First-principles data

We ran hybrid DFT (HSE06) on D03 Fe3Ga (Fm-3m) (at 4 GPa) and found that its calculated band gap is 0.0 eV.
We ran GW (G0W0 from HSE06) on Ag2CdSnTe2Se2 (Fmm2) and found that its quasiparticle weight at valence top is 0.74 and its quasiparticle weight at conduction bottom is 0.76.
When Yb2ZnS4 (Pnma) is calculated with DFT (r2SCAN), the nearest neighbours (Zn–S) is 2.27 Å and the nearest neighbours (Yb–S) is 2.69 Å.
When amorphous Hf<sub>13.9</sub>Si<sub>11.8</sub>Al<sub>9.1</sub>O<sub>65.2</sub> is calculated with r2SCAN+rVV10 (remark: a learned potential made the glass; this method failed its lab check; its conductivities tend to be low), the Allen-Feldman thermal conductivity (100 K) is 0.347 W/(m K), the Allen-Feldman thermal conductivity (150 K) is 0.486 W/(m K), the Allen-Feldman thermal conductivity (200 K) is 0.590 W/(m K), the Allen-Feldman thermal conductivity (250 K) is 0.667 W/(m K), the Allen-Feldman thermal conductivity (400 K) is 0.802 W/(m K) and the Allen-Feldman thermal conductivity (500 K) is 0.849 W/(m K).
We ran r2SCAN+U on Ba<sub>3</sub>SrMo<sub>2</sub>O<sub>9</sub> (P-3m1, no. 164) and found that its distance to the next valence band of its spin is 0.00 eV.
We ran hybrid DFT (HSE06) on N on S's site in Bi2AsS2 (C2/m) (site 4i at 0.47 0 0.76) and found that its transition level above valence band (0/-1) is 0.00 eV and its transition level below conduction band (0/-1) is 0.68 eV.
We ran r2SCAN + spin-orbit coupling on n-type carriers in Zr<sub>3</sub>Sn<sub>2</sub>S<sub>8</sub> (C2/m, no. 12) (remark: The undoped crystal's own electrons and holes change the coefficient by 10 μV/K or more up to 10¹⁸ per cm³ at 600 K and up to 10¹⁹ at 900 K, and the second set's often at heavier doping and lower temperature too. Those values hang on the gap, and on giving electrons and holes the same relaxation time. r2SCAN usually makes a gap too narrow. HSE06 gives these bands a gap of 1.03 eV) and found that its Seebeck coefficient at 300 K (doping 1e+18 per cm³) is -452 μV/K, its Seebeck coefficient at 300 K (doping 1e+19 per cm³) is -261 μV/K, its Seebeck coefficient at 300 K (doping 1e+20 per cm³) is -116 μV/K and its Seebeck coefficient at 300 K (doping 1e+21 per cm³) is -49 μV/K.
We ran DFT (r2SCAN) on BaCu<sub>2</sub>Se<sub>2</sub> (I4/mmm, no. 139) and found that its rms displacement at 298 K (Ba, c) is 0.153 Å, its rms displacement at 298 K (Ba, perpendicular to c) is 0.108 Å, its rms displacement at 298 K (Cu, c) is 0.140 Å, its rms displacement at 298 K (Cu, perpendicular to c) is 0.170 Å, its rms displacement at 298 K (Se, c) is 0.114 Å and its rms displacement at 298 K (Se, perpendicular to c) is 0.110 Å.
We ran DFT (r2SCAN) on La<sub>2</sub>YRhO<sub>6</sub> (Pmn2<sub>1</sub>, no. 31) and found that its formation energy is -3.0 eV per atom.
When C<sub>12</sub>H<sub>6</sub>Li<sub>2</sub>O<sub>4</sub> (P2<sub>1</sub>/c, no. 14) is calculated with r2SCAN+rVV10 and r2SCAN, the strongest infrared line is 1382 cm-1, the strongest infrared line's intensity is 2522 km/mol, the total infrared intensity is 7604 km/mol and the highest polar longitudinal frequency is 3206 cm-1.
We ran r2SCAN with HSE06 band edges on O on S's site in Al2S3 (I41/amd) (site 16h at 0 0.01 0.08, in the growth that favours it most) and found that its formation energy with Fermi level in mid gap is 0.87 eV.
When Ru on Cd's site in zinc-blende CdTe (F-43m) is calculated with DD-RSH-CAM, the transition level above valence band (+2/+1) is 0.16 eV and the transition level below conduction band (+2/+1) is 1.82 eV.
When SrMg<sub>2</sub>(AsO<sub>4</sub>)<sub>2</sub> (P-1, no. 2) is calculated with DFT (r2SCAN), the static dielectric constant is 8.
When Hf<sub>3</sub>V<sub>3</sub>Ag<sub>4</sub> (Amm2, no. 38) is calculated with DFT (PBEsol), the volume is 17 Å³ per atom.
We ran HSE06+D3(BJ) on PdPtSn<sub>2</sub>S<sub>8</sub> (P-1, no. 2) and found that its calculated smallest direct gap is 1.714 eV.
When BaSbAs<sub>2</sub> (C2/m, no. 12) is calculated with DFT (PBEsol), the volume is 29 Å³ per atom.
We ran r2SCAN+rVV10 on P42/mnm RuO2(100) on Pmmn Cu3Al(100) and found that its work of separation is 2.54 J/m², its shortest distance across is 1.77 Å and its contact potential is 0.896 eV.
We ran DFT (r2SCAN) on Rh<sub>2</sub>MnGe (P4/mmm, no. 123) and found that its field gradient Vzz (Rh) is -4.99 ×10²¹ V/m², its field gradient's asymmetry (Rh) is 0.57, its field gradient Vzz (Mn) is -3.21 ×10²¹ V/m², its field gradient's asymmetry (Mn) is 0.00, its quadrupole coupling size (Mn) is 25.6 MHz and its highest NQR line (Mn) is 7.68 MHz.
When HgZn4Se5 (I-4) is calculated with r2SCAN+rVV10, the shear modulus is 26 GPa and the Young's modulus is 68 GPa.
When ZnGa<sub>2</sub>Se<sub>4</sub> (P-42m, no. 111) (absolute temperature 300 K) is calculated with DFT (r2SCAN), the lattice thermal conductivity within one 100 nm grain (a) is 6.0 W/(m K), the lattice thermal conductivity within one 100 nm grain (b) is 6.0 W/(m K) and the lattice thermal conductivity within one 100 nm grain (c) is 4.1 W/(m K).
When NH<sub>4</sub>LiPO<sub>3</sub>F (P2<sub>1</sub>/c, no. 14) is calculated with r2SCAN+rVV10, the highest phonon frequency is 3387 cm-1, the highest longitudinal phonon frequency at gamma is 3387 cm-1, the mean phonon frequency is 954 cm-1, the Debye temperature of the mean phonon frequency is 1829 K, the widest phonon gap is 1302 cm-1 and the zero point energy is 177.3 meV/atom.
When BaAg2ScSe4 (I222) is calculated with r2SCAN+rVV10, the band centre from the Fermi level (filled shells, Se 4p) is -2.06 eV.
When a (11-26)-oriented surface of Sc<sub>2</sub>HfB<sub>6</sub> (P6/mmm, no. 191) is calculated with DFT (r2SCAN), the work function is 3.8 eV.
We ran DFT (r2SCAN) on CuAu<sub>9</sub>In<sub>2</sub> (P4/mmm, no. 123) and found that its states at the Fermi level per eV per atom of its element (Cu 3d) is 0.089, its states at the Fermi level per eV per atom of its element (Au 5d) is 0.095, its states at the Fermi level per eV per atom of its element (In 5s) is 0.12 and its states at the Fermi level per eV per atom of its element (In 5p) is 0.44.